Calculated properties

lithium palladium antimonide (Li2PdSb) in F-43m, No. 216 / DFT (PBEsol) / theoretical band gap Eg: 0.0 eV
potassium zirconium vanadium oxide (K2ZrV2O8) in P-3, No. 147 / HSE06 hybrid DFT / theoretical band gap Eg: 5.0 eV
fluorite CdF2, (111) face, 15.9 Å thick film / HSE06@PBE / theoretical band gap Eg: 5.0 eV [expt.: bulk CdF2 (Fm-3m): band gap 8.0 eV (approximate value)]
sodium silver yttrium sulfide (NaAgY2S4) in Imma, No. 74 / HSE06 hybrid DFT / theoretical band gap Eg: 2.7 eV